Simulation summary

double perovskite ScCa2SbO6, V_Sc defect | r2SCAN with HSE06 band edges (remark: further charges may be stable) | E_ZPL (electron capture, initial charge -2) 3.84 eV | E_rel (e⁻ capture at q = -2) 1.33 eV | mean phonon energy ħω for electron capture at q = -2 54 meV | lower limit on the Huang–Rhys factor for electron capture by a center of charge -2 24.4 | classical CC-diagram barrier to nonradiative electron trapping by a defect of charge -2 1.19 eV | emission peak energy for radiative electron capture in charge state -2 2.51 eV
Bi2ZnMgPd8Mn4 [#12] | DFT-r2SCAN (remark: without LO-TO splitting) | highest Γ-point phonon frequency 290 cm^-1
Mg5Y [P4/mmm], (101) surface, 10.0 Å film | DFT (LDA) | average DOS within approximately ±0.2 eV of the Fermi level 0.824 states/eV per atom
IrNiZr2 [#38] | DFT-r2SCAN | n(Zr 4d) per atom summed over filled states 3.0 | zirconium 4d band centre (filled states only, Fermi level at zero) -2.45 eV | n(Ni 3d) per atom summed over filled states 8.8 | nickel 3d band centre (filled states only, Fermi level at zero) -2.00 eV | n(Ir 5d) per atom summed over filled states 8.0 | iridium 5d band centre (filled states only, Fermi level at zero) -3.21 eV
Al6Ni2CaSr [#38] | r2SCAN+rVV10 | calculated band gap Eg 0.0 eV
germanium telluride [#166] | r2SCAN+rVV10 | E_form -0.1 eV per atom [lab value: GeTe (R3m): formation enthalpy -7.8 kcal/mol (298 K)]
Tl3BS3 [P21/m], Pb on Tl's site, site 4f at 0.28 0.55 0.67, in the growth that favours it most | r2SCAN with HSE06 band edges | E_form (EF at midgap) 0.31 eV
Au6Ca2Sb [#164] | DFT-r2SCAN | crystal density 11.71 g/cc | energy relative to competing phases 43 meV/atom | atomisation energy per atom 3.59 eV per atom | density of states at the Fermi level 0.32 per eV per atom